- Y<sub>2</sub>NO [R-3m]: PBEsol elastic constant C13 101.4 GPa, elastic constant C33 284.7 GPa, elastic constant C44 122.1 GPa, Poisson's ratio (Hill average) 0.224, longitudinal speed of sound in a polycrystal 7.141 km/s, transverse speed of sound in a polycrystal 4.258 km/s
- Mg2AuZn [P4/mmm]: r²SCAN states at the Fermi level 0.29 per eV per atom